With DFT (PBEsol), we obtain for TaAlN<sub>2</sub> in P3m1 a cell volume V of 47.11 Å³ and a number of atoms in the cell of 4.
Calculations on Mg<sub>14</sub>NbSb in Amm2 with DFT (r2SCAN) yield a cell volume V of 702.4 Å³ and a number of atoms in the cell of 32.
Calculations on BaSr<sub>2</sub>Zn<sub>2</sub>Ge<sub>2</sub> in R-3m with r²SCAN+rVV10 yield a cell volume V (hexagonal axes) of 639.7 Å³ and a number of formula units Z of 3.
With HSEsol, we obtain for Rh2GeSiTe2 in P21 a cell volume V of 226.0 Å³ and a number of atoms in the cell of 12.